{"compound": "TaMo2CrO6", "space_group": "R3", "method": "PBEsol", "remark": "doubtful", "net magnetic moment [μB/formula unit]": 0.45}
{"compound": "Zr₈V₁₅O₅₂(AsO₄)", "space_group": "R3", "method": "r2SCAN", "magnetic moment per formula unit [μB]": 0.00}
{"compound": "DyCuAl₃", "space_group": "I4mm", "method": "r2SCAN", "remark": "4f moments left out", "total spin moment per formula unit [μB]": 0.00}
{"compound": "BaSnW2O8", "space_group": "P21", "method": "r²SCAN+rVV10", "total magnetic moment per formula unit [μB]": 0.00}
{"compound": "Si₂H₃ClF₄", "space_group": "R3m", "method": "optB86b-vdW", "M_tot per f.u. [μ_B]": 0.00}
{"compound": "ScIn₃S₆", "space_group": "R3", "method": "r²SCANh", "magnetic moment [μB per formula unit]": 0.00}
{"compound": "PtGeSe", "space_group": "Pca2₁", "method": "r²SCAN+rVV10", "magnetic moment [μB per formula unit]": 0.00}
{"compound": "AsSe₂", "space_group": "C2/m", "method": "r²SCAN+rVV10", "magnetic moment [μB per formula unit]": 0.00}
{"compound": "perovskite YScO₃", "method": "HSE06", "magnetic moment [μB per formula unit]": 0.00}
{"compound": "Mn2Al3Ga3", "space_group": "Cmm2", "method": "LDA", "remark": "another spin order may be lower", "net magnetic moment [μB per formula unit]": 3.25}
{"compound": "GaAsHBr", "space_group": "Pmn2₁", "method": "r²SCAN+rVV10", "magnetic moment [μB/formula unit]": 0.00}
{"compound": "La₆GeSi₂", "space_group": "Immm", "method": "r2SCAN", "net magnetic moment [μB/formula unit]": 1.28}
{"compound": "YBi₃O₂S₄", "space_group": "P4mm", "method": "r²SCAN+rVV10", "magnetic moment per formula unit [μB]": 0.00}
{"compound": "ScCu₁₇Ag", "space_group": "R3m", "method": "r2SCAN", "net moment [μB/formula unit]": 0.00}
{"compound": "CrGe₂S₃", "space_group": "Immm", "method": "r²SCAN+rVV10", "remark": "another spin order may be lower", "magnetic moment [μB per formula unit]": 4.00}
{"compound": "AcCd₂Al₂", "space_group": "I4/mmm", "method": "r2SCAN", "total spin moment per formula unit [μB]": 0.00}